bixbyite Sc$_2$O$_3$, oxygen divacancy (Vac$_{O}$–Vac$_{O}$)
functional: r²SCAN
remark: at or just beyond a band edge in HSE06
(-/2-) thermodynamic transition level above the valence band edge: 4.85 eV

MgCo$_2$P$_2$ (I4/mmm)
functional: r²SCAN
logarithmic volume derivative of the magnetic moment: 2.40
bulk modulus B: 153 GPa

Cu5Ge (Cmmm)
functional: r²SCAN
maximum phonon wavenumber: 243 cm-1
mean phonon frequency: 155 cm-1
Debye temperature from the mean lattice vibrational frequency: 296 K
maximum phonon gap: 0 cm-1
vibrational energy at 0 K: 28.7 meV per atom
heat capacity per unit mass at constant volume and 298 K: 0.365 kJ/(kg K)

YBiO$_4$ (P2$_1$/c)
functional: r²SCAN
Y 4d electron count per atom (filled states): 1.1
occupied Y 4d band centre relative to the VBM: -2.10 eV
Bi 6s electron count per atom (filled states): 1.0
occupied Bi 6s band centre relative to the VBM: -8.52 eV
Bi 6p electron count per atom (filled states): 1.1
occupied Bi 6p band centre relative to the VBM: -3.78 eV

In2MnZnF6 (Fm-3m), -1% biaxial strain in the (110) plane
functional: PBEsol+DMFT
maximum dynamically screened moment of a d shell in the paramagnetic state: 4.911 Bohr magnetons
max. instantaneous d moment: 4.920 Bohr magnetons

Cu2HgGeSe2S2 (Fmm2)
functional: r²SCAN
phonon free energy F$_{ph}$(50 K): 29 meV per atom
phonon free energy F$_{ph}$(100 K): 24 meV per atom
phonon free energy F$_{ph}$(200 K): 1 meV per atom
phonon free energy F$_{ph}$(298 K): -33 meV per atom
phonon free energy F$_{ph}$(600 K): -178 meV per atom
phonon free energy F$_{ph}$(1000 K): -431 meV per atom

Hg2AsP3 (Pc)
functional: HSE
theoretical min. direct gap: 1.64 eV

HfTaN (P$\bar{3}$m1)
functional: r²SCAN
ΔE$_f$: -1.2 eV/atom